First-principles data

## Cr1 Mn3 Na1 O8 (P-1)
DFT-PBE results
total spin moment: 0.00 μB/formula unit

## Al1 B10 La2 (I-4m2)
DFT-r2SCAN results
total spin moment: 0.00 μB/formula unit

## Al4 Cu1 O8 Zn1 (F-43m)
DFT-r2SCAN results
remark: another spin order may be lower
total spin moment: 1.00 μB/formula unit

## Rh2 Sn1 V1 (I4/mmm)
rev-vdW-DF2 results
total spin moment: 1.21 μB/formula unit

## RbLuHgSe3 (Cmcm)
r2SCAN+rVV10 results
total spin moment: 0.00 μB/formula unit

## NaCoVSe3 (P21/m)
DFT-r2SCAN results
total spin moment: 0.75 μB/formula unit

## Ba1 La2 Se5 Zn1 (I4/mcm)
r2SCAN+rVV10 results
total spin moment: 0.00 μB/formula unit

## HfZrGe2SbTe (P4/nmm)
r2SCAN+rVV10 results
total spin moment: 0.00 μB/formula unit

## Ca2V2O7 (Ima2)
DFT-r2SCAN results
total spin moment: 0.00 μB/formula unit

## SrMn2BiO6 (I4mm)
DFT-HSE06 results
total spin moment: 7.0 μB/formula unit

## Co1 Ti2 (I4/mmm)
DFT-HSE06 results
total spin moment: 0.51 μB/formula unit

## Al1 C4 Nb8 (C2/m)
DFT-r2SCAN results
total spin moment: 0.00 μB/formula unit

## Al3 Er2 N5 (R-3m)
DFT-r2SCAN results
remark: 4f moments left out
total spin moment: 0.00 μB/formula unit

## tetrataenite (NiFe)
DFT-PBEsol results
total spin moment: 3.15 μB/formula unit

## NaHf2NF6 (C2/m)
DFT-HSE06 results
total spin moment: 0.00 μB/formula unit

## FeCo2Ge2 (Pmma)
AM05+SOC results
total spin moment: 2.50 μB/formula unit

## C3 Ta2 Zr1 (C2/m)
DFT-r2SCAN results
total spin moment: 0.00 μB/formula unit

## Bi1 Hg2 K12 Te5 (R3m)
r2SCAN+rVV10 results
total spin moment: 0.00 μB/formula unit

## rhombohedral ZnIn2S4
HSEsol results
total spin moment: 0.00 μB/formula unit

## Ir8 V1 (I4/mmm)
r2SCAN+rVV10 results
total spin moment: 0.00 μB/formula unit

## Sc17Ir6WO36 (P1)
DFT-r2SCAN results
remark: the magnetic order is undecided
total spin moment: 3.0 μB/formula unit

## Ce1 In6 La1 Pt2 (Amm2)
PBEsol+SOC results
remark: another spin order may be lower
total spin moment: 0.70 μB/formula unit

## Co1 Ni5 (P4/mmm)
DFT-PBEsol results
total spin moment: 4.72 μB/formula unit

## Cl6 Cs1 Mn1 Y1 (P-31c)
BEEF-vdW results
remark: another spin order may be lower
total spin moment: 5.00 μB/formula unit

## Ho5 Ni1 Pb3 (P6_3/mcm)
DFT-r2SCAN results
remark: 4f moments left out
total spin moment: 0.00 μB/formula unit

## Y2CoCuO6 (R-3)
M06-SX results
total spin moment: 2.0 μB/formula unit

## Fe3Pd4 (C2/m)
DFT-HSE06 results
total spin moment: 10.92 μB/formula unit

## Cs4 Cu1 Ga1 Te4 (P-42m)
r2SCAN+rVV10 results
total spin moment: 0.00 μB/formula unit

## Mg6 Ni1 O8 (Fm-3m)
r2SCAN+U results
total spin moment: 0.00 μB/formula unit

## Ag1 Pr1 Sb2 (P4/nmm)
DFT-r2SCAN results
remark: other calculations of this phase find no net moment
total spin moment: 2.05 μB/formula unit

## Al1 Br1 O1 (Pca2_1)
HSE06+D3 results
total spin moment: 0.00 μB/formula unit

## La1 Mg1 O6 Sr1 Ta1 (P2_1)
DFT-r2SCAN results
total spin moment: 0.00 μB/formula unit